First-principles data

With GGA-PBEsol, we obtain for SmAuGe (Cmc2$_{1}$) a unit cell volume (Z = 4) of 262.5 Å³.